Calculated properties

YAP (YAlO3) (+2.4% [100] uniaxial strain) was studied in DFT-r2SCAN, where its computed VBM–CBM gap equals 6.23 eV.

Within PET-OMat-S (machine-learned potential), Al1 N5 Sc4 (space group I4/m) is found to have a second-order elastic constant C44 of 164.7 GPa, a VRH Poisson's ratio of 0.207, an aggregate compressional wave velocity V_P of 9.734 km/s, a polycrystalline transverse sound velocity of 5.918 km/s and a θ_D from elastic constants of 875.2 K.

Al3 Cr1 S6 (space group R3) was studied in DFT-r2SCAN, where its hole effective mass in the ab plane equals 1.4 mₑ and its m_h* (∥ c) equals 1.4 mₑ.

Within MACE-MPA-0 (machine-learned potential), Hf1 Si4 Ti1 (space group F222) ((001) plane strained biaxially by +2.4%) is found to have an E_strained − E_unstrained of 15.92 meV/atom and a mean biaxial stress (tension positive) of 6.492 GPa.

Within DFT-r2SCAN, Lu2 Si4 Ta2 Ti1 (space group Pnma) is found to have a B_0 of 148 GPa.

Within DFT-r2SCAN, BaSrI4 (space group P21/m) is found to have an E_f of -2.00 eV per atom.

Within DFT-r2SCAN, Ca1 O9 Sr2 Ti3 (space group P1) is found to have an energy above hull (E_hull) of 12 meV/atom, an atomization energy per atom of 6.46 eV per atom and a volumetric mass density of 4.75 g/cc.

Within PBEsol on HSE06 bands+SOC, electrons in wurtzite CdSe (space group P63mc) is found to have a carrier drift mobility in the a direction at 300 K of 1000 cm² V⁻¹ s⁻¹ and a drift mobility along the c axis at 300 K of 980 cm² V⁻¹ s⁻¹.

Within DFT-r2SCAN, Li1 N6 Nb3 Pu2 (space group C2/m) is found to have a size of the spin moment per plutonium atom with spin-orbit interaction included of 3.75 μB.

Within DFT-r2SCAN, orthorhombic SmAlO3 is found to have an α_e of 2.44, a stabilisation energy of the electron polaron of 187 meV, an electron-polaron mass m_pol of 1.4 mₑ and an effective LO phonon energy ħω_LO of 74 meV.

Within DFT-HSE06, Ba2 Nb5 O9 (space group P4/mmm) ((001) plane strained biaxially by +3%) is found to have a computed VBM–CBM gap of 0.00 eV.

Sc_Al in Al7 N8 Sc1 (space group Cm) (Wyckoff site 2a, (x, y, z) = (0.09, 0, 0.67), atomic chemical potentials minimizing the defect formation energy) was studied in r2SCAN with HSE06 band edges, where its formation energy (E_F = E_g/2) equals 0.99 eV.

Within PBEsol on HSE06 bands, conduction electrons in 2H-ZnS is found to have a multivalley density of states effective mass (300 K) of 0.20 mₑ, an effective DOS at 300 K of 0.23 ×10¹⁹ per cm³, a model-predicted Seebeck coefficient α at a doping level of 1e18 cm⁻³ and T = 300 K of -240 μV K⁻¹, a PF_max (model, 300 K) of 4.6 μW/(cm K²), an ε_inf of 5.20 and a static dielectric constant of 8.3.

Within DFT-r2SCAN, As1 Ir1 Y1 (space group I41md) is found to have a real permittivity ε′ at 633 nm of 3.7 and an optical dielectric constant (imaginary part, 633 nm) of 14.

Within r2SCAN+rVV10, I6 K2 Te1 (space group P21/c) is found to have a ⟨V_Bader⟩(K) of 23.0 Å³, a ⟨V_Bader⟩(Te) of 23.1 Å³ and a ⟨V_Bader⟩(I) of 50.1 Å³.

Within DFT-r2SCAN, Ag1 F1 La1 Sb1 (space group P4/nmm) is found to have a principal component of the electric field gradient at the antimony site of 10.7 ×10²¹ V/m², an electric field gradient asymmetry η at the antimony nucleus of 0.00, a magnitude of the Sb quadrupole coupling constant of 141 MHz, a highest NQR transition frequency for Sb of 42.2 MHz, a principal component of the electric field gradient at the fluorine site of -0.47 ×10²¹ V/m² and an electric field gradient asymmetry η at the fluorine nucleus of 0.00.

Within DFT-r2SCAN, a dilute As dopant in Si1 Ti5 (space group R32) (remark: it replaces Si; with a chemical potential of -2.14 eV for the replaced atom) is found to have a ΔH_sol (elemental solute reference) of -2.41 eV.

Mg2RhPt (space group Fm-3m) was studied in DFT-r2SCAN, where its magnetization M equals 0.00 μB/atom.

Cd4HgSeTe4 (space group Imm2) was studied in DFT-r2SCAN, where its V/N equals 34.0 Å^3/atom.

Within DFT-r2SCAN, N2 Ti1 Zn1 (space group P3m1) is found to have an in-plane (ab) electron effective mass of 1.9 mₑ and an electron effective mass along the c axis of 2.1 mₑ.

Within DFT-r2SCAN, neutral Vac_V in La1 O10 Sr3 V3 (space group P4/mmm) (V-rich regime) is found to have a formation enthalpy of 4.13 eV.

Within DFT-r2SCAN, Ag1 Pd9 Zr2 (space group P4/mmm) (remark: metallic, and in good metals electrons carry most of the heat) is found to have a B/G of 2.58, a longitudinal sound velocity of 4.87 km/s, a transverse speed of sound of 2.46 km/s, an average acoustic velocity of 2.76 km/s, a θ_Debye of 327 K and a minimal lattice thermal conductivity (k_min) of 0.86 W m-1 K-1.

BaCdS2 (space group Pnma) was studied in r2SCAN+rVV10, where its volumetric mass density equals 4.95 g/cc, its signed distance to the hull of all other phases (positive above) equals 12 meV/atom and its atomization energy per atom equals 4.06 eV per atom.

InUBr6 (space group R-3) was studied in r2SCAN+U, where its electron occupation of the 4p subshell per bromine atom equals 5.2 and its barycentre of the filled part of the Br 4p band referenced to the valence band edge E_v equals -2.17 eV.